Compound & Symmetry & Functional & Result \\
\hline
Ru & Fm$\bar{3}$m & r2SCAN meta-GGA & unit cell volume 54.23 Å³; number of atoms in the cell 4; volume per atom 13.56 Å³ \\
Al$_4$ZnP$_4$S & R3m & GGA-PBEsol & unit cell volume (hexagonal axes) 607.0 Å³; number of formula units Z 3 \\